DFT results

We ran r2SCAN on FeHf2 (Fd-3m) and found that its average spin moment per Fe atom as its share of the total spin moment is 1.27 μ_B.